Simulation summary

1. Zr2InSb3 (space group P-4m2): r²SCAN bulk modulus 92 GPa
2. V6W5Mn (space group Immm): r²SCAN bulk modulus 218 GPa